Computed values

| Crystal | Space group | Case | Method | Frequency at 50% cumulative lattice thermal conductivity [cm^-1] | Frequency at 90% cumulative lattice thermal conductivity [cm^-1] |
|---|---|---|---|---|---|
| Ca5MnSe6 | C2/m | temp. 600 K | r2SCAN+rVV10 | 51 | 144 |
| Al3BC3 | P63cm | temp. 600 K | DFT (r2SCAN) | 96 | 246 |
| Mo2GaC MAX phase | P63/mmc | temp. 600 K | DFT (r2SCAN) | 112 | 223 |